Calculated properties

[r2SCAN] FrLu3F10 (space group P3m1): electron density of states mass = 0.50 m_e, effective density of conduction states at 300 K = 8.9e+18 per cm³, distance to the next conduction band = 1.32 eV, hole mass = 6.4 m_e, hole density of states mass = 14 m_e, effective density of valence states at 300 K = 1.3e+21 per cm³
[r2SCAN+rVV10] Bi3As (space group R3m): bulk modulus = 39 GPa
[EAM (force field)] MgPt5 (space group Cmmm): lowest optical phonon at the zone centre (negative if imaginary) = 85.99 cm⁻¹
[r2SCAN] Sc3TlB (space group Pm-3m): electron phonon coupling lambda = 0.60, three lowest branches share of lambda = 16 %, superconducting temperature = 3.0 K, superconducting temperature anisotropic = 3.1 K, superconducting temperature by McMillan's formula = 3.6 K, superconducting temperature by Allen and Dynes formula = 3.7 K
[r2SCAN] Pt2Au7 (space group P-62m): permittivity at 633 nm (ε1) = -7.8, permittivity at 633 nm (ε2) = 16
[r2SCAN] TaWMo2 (space group Immm): mean Bader charge (Ta) = 0.66 e, mean Bader charge (W) = -0.45 e, mean Bader charge (Mo) = -0.11 e
[r2SCAN] ordered Mg0.75Cd0.25O (space group Pmmm): highest phonon frequency = 667 cm-1, highest longitudinal phonon frequency at gamma = 667 cm-1, mean phonon frequency = 335 cm-1, Debye temperature of the mean phonon frequency = 643 K, widest phonon gap = 0 cm-1, zero point energy = 62.4 meV/atom
[r2SCAN+rVV10] C20H18N2O2S2 (space group P-1): formation energy = -0.09 eV per atom
[r2SCAN] calcium pyrotantalate (Ca2Ta2O7) (space group C2/m) (remark: without LO-TO splitting): highest zone-center phonon frequency = 906 cm⁻¹
[r2SCAN] L21 TbAg2In, (100)-oriented surface, outermost layer 2 Ag, subsurface TbIn: work function = 4.11 eV
[a dielectric-dependent hybrid with spin–orbit coupling] K0.5Na0.5TaO3/K0.5Ag0.5NbO3 heterojunction (substrate: K0.5Ag0.5NbO3(001)): hole barrier from the first layer into the second = -0.472 eV, calculated first layer's gap = 3.910 eV, calculated second layer's gap = 2.731 eV
[r2SCAN+D3(BJ)] nitrogen (N) (space group Immm): lattice constant b = 4.638 Å, density = 1.195 g/cm³, mean distance to the nearest neighbour = 1.107 Å, shortest distance from N to its first shell of neighbours = 1.107 Å, longest distance from N to its first shell of neighbours = 1.107 Å [measured: N2 (solid): density = 1.026 g/cm³ (solid nitrogen, cryogenic)]